{"compound": "Sr3AsN", "space_group": "Pnma", "method": "PBE", "magnetic moment per formula unit [μB]": 0.00}